Formula	Symmetry	Functional	Ratio of the lowest phonon gap's upper edge to its lower (1 if there is no gap) by a learned potential	Zero-point energy by a learned potential [meV per atom]	Vibrational entropy at 298 K by a learned potential [J/(mol K)]
orthorhombic YNi2Au3	#20	PET-MAD, harmonic, on a structure that the potential relaxed and DFT didn't	1	23.3	246.0